monoclinic trilithium tantalate (P2/c), neutral Li monovacancy (site 1 of 6), pure-element reservoirs, 48-atom supercell
functional: hybrid DFT (HSE06)
remark: doubtful: it includes the strain energy of another functional's geometry
E_f: 5.3 eV